Calculations on trigonal CaMn$_{2}$P$_{2}$ in P-3m1 with HSE06 yield a calculated E$_{gap}$ of 0.82 eV.
With HSE06, we obtain for orthorhombic CsVMoO$_{6}$ in Imma a calculated E$_{gap}$ of 2.66 eV.
Calculations on ScAgSe2 in P-3m1 with GW (G₀W₀@PBEsol) yield a calculated E$_{gap}$ of 1.40 eV.
Calculations on cubic Cs$_{2}$HgCdF$_{6}$ in Fm-3m with HSE06 yield a calculated E$_{gap}$ of 3.73 eV.
With r2SCAN, we obtain for tetragonal cesium superoxide ((110) in-plane biaxial strain of +1%) a calculated E$_{gap}$ of 0.00 eV.
Calculations on PdSi5P4 in I-4 with r2SCAN+rVV10 yield a calculated E$_{gap}$ of 0.63 eV.
Calculations on monoclinic Hf$_{2}$TiO$_{6}$ in P2$_{1}$/c with HSE06 yield a calculated E$_{gap}$ of 4.93 eV.
Calculations on LaNiBN in P4/nmm with PBE yield a calculated E$_{gap}$ of 0.00 eV. In the lab, it shows a band gap of 0 eV (a metal, no gap).